First-principles data

We ran GGA-PBEsol on Hg4S2SeTe in P3m1 and found that its cell volume is 227.1 Å³ and its number of atoms in the cell is 8.
When SnSr2Se3 in P-3m1, no. 164 is calculated with vdW-DF-cx, the cell volume is 177.8 Å³ and the number of atoms in the cell is 6.
When AlSr3PO3 in P63/mmc, no. 194 is calculated with GGA-PBEsol, the cell volume is 338.1 Å³ and the number of formula units Z is 2.
We ran GGA-PBEsol on ZrHfCN in P21/m, no. 11 and found that its cell volume (8 atoms) is 96.40 Å³ and its volume per atom is 12.05 Å³.
When Co2ZrSb2 in P-3m1, no. 164 is calculated with AM05, the cell volume (Z = 1) is 88.75 Å³ and the volume per atom is 17.75 Å³.
We ran GGA-PBE on Ag4ScMg3 in Im-3m, no. 229 and found that its cell volume (16 atoms) is 306.5 Å³.
We ran r2SCAN meta-GGA on Ni5Be4Si2 in P-3m1 and found that its cell volume is 108.0 Å³ and its number of formula units Z is 1.
We ran rVV10 on C4H12I2CuN20 in P4nc, no. 104 and found that its cell volume is 956.1 Å³, its number of formula units Z is 2 and its volume per atom is 12.26 Å³.
We ran GGA-PBEsol on NbW2O6 in P42/mnm and found that its cell volume is 201.9 Å³ and its number of atoms in the cell is 18.
We ran HSEsol on MnAu4 in C2/m (remark: not the ground state) and found that its cell volume (10 atoms) is 167.5 Å³.
We ran GGA-PBE on LaH3 in Fm-3m, no. 225 and found that its cell volume (Z = 4) is 172.2 Å³.
We ran r2SCAN+rVV10 on Au2CsAs in Cmcm, no. 63 and found that its cell volume is 511.8 Å³ and its number of formula units Z is 4.
We ran r2SCAN+SOC on Zn2Cu4Y in I4/mmm, no. 139 and found that its cell volume (Z = 2) is 202.1 Å³.
We ran PET-OMat-S (machine-learned potential) on GaZnSc2 in Fm-3m, no. 225 and found that its cell volume (Z = 4) is 300.7 Å³.
We ran GGA-PBEsol on Al12Cr in Im-3, no. 204 and found that its cell volume (Z = 2) is 414.8 Å³.
When Cd4S7 in R3, no. 146 is calculated with r2SCAN meta-GGA, the cell volume (hexagonal axes) is 746.8 Å³ and the number of formula units Z is 3.